Calculated properties

When KNaSb2O4 (space group C2) is calculated with r²SCAN (remark: doubtful: the cell and its end members may not have kept one structure), the KSbO2–NaSbO2 mixing energy (C2/c endmembers as reference) is 13.76 meV atom⁻¹.